Ag₅In (space group #189) / HSE06 / mean atomic volume: 18.3 Å³ per atom
Mo₂O₁₁Se₂Sr (space group #2) / r2SCAN+rVV10 and r2SCAN / αe: 6.80 / valence-band Fröhlich constant: 4.16 / binding energy of the hole polaron: 272 meV / polaronic hole mass: 8.0 m_0 / ⟨ħω_LO⟩: 61 meV
Pb₂S₃Sn (space group #71), +0.5% biaxial strain in the (010) plane / BLYP / E_strain: 0.477 meV/atom / mean biaxial stress (tension positive): 0.572 GPa
3R-CrCuO₂ / HSE06 / electronic part of the relative permittivity (εel): 5.64 / refractive index: 2.37 / refractive index anisotropy (Δn): 0.269 / R (below Eg): 0.166 / electronic polarisability: 6.32 Å³ per formula unit
CsSnSeS2 (space group P-1) / r2SCAN+rVV10 / average electron effective mass: 0.73 m_0
Ru₂SiZr (space group #225), temperature: 900, carriers: holes, doping: 19 / r2SCAN's bands with HSE06's correction to the gap (with spin-orbit coupling) / theoretical electronic band gap Eg with SOC included: 0.90 eV
Ac₃N₆P₂Sc (space group #164) / r2SCAN / hole effective mass in the ab plane: 1.7 m_0 / c-axis hole mass mh,c: 1.6 m_0
glassy tin-selenium (14 at.% Sn and 86 at.% Se) / r2SCAN with HSE06's shift (remark: a learned potential made the glass) / refractive index at 1550 nm: 2.804
PbFeGe₃O₇(OH)₂·H₂O (space group #11), at 300 K / r2SCAN+U / phonon thermal conductivity in the a direction inside one 100 nm grain: 2.0 W m-1 K-1 / intragranular κ_lat along the b axis (grain size 100 nm): 1.9 W m-1 K-1 / lattice thermal conductivity along the c axis within a single 100 nm grain: 1.5 W m-1 K-1
Cd₂HgS₃ (space group #36), p-type carriers / HSE06 + SOC / largest ratio of power factor to scattering time at 300 K: 10 ×10¹⁰ W/(m K² s) / largest ratio of power factor to scattering time at 600 K: 30 ×10¹⁰ W/(m K² s) / largest ratio of power factor to scattering time at 900 K: 51 ×10¹⁰ W/(m K² s)
AlInO (space group #14) / r2SCAN / heat of formation: -1.76 eV/atom
AlVO4 (space group C2/m) / r2SCAN / dNN(V–O): 1.64 Å / dNN(Al–O): 1.84 Å
CaMoO₄ (space group #141) / r2SCAN / bulk elastic modulus: 80 GPa [experiment: CaMoO4 (scheelite, I41/a): bulk modulus 81.5 GPa (298 K, isothermal, K' fixed at 4, high-pressure X-ray diffraction)]
In2Ga2PSb3 (space group Cm), at 1.5 GPa / r2SCAN / longest center-to-vertex distance in the Ga coordination polyhedron: 2.662 Å / volume change: -2.598 %
γ′-GaSe (space group #166), at 600 K / r2SCAN+rVV10 / 100 × F_cubic/F_harmonic at classical thermal displacements: 24 / 4ph percentage of the scattering rate of heat-carrying modes: 17 / coherence contribution to lattice thermal conductivity in percent: 1
Ca₂CuF₈Sr (space group #2) / r2SCAN / elastic modulus c44: 28.9 GPa / elastic modulus c55: 39.7 GPa / elastic modulus c66: 25.4 GPa / elastic modulus c14: 7.0 GPa / elastic modulus c15: -5.6 GPa / elastic modulus c16: 10.7 GPa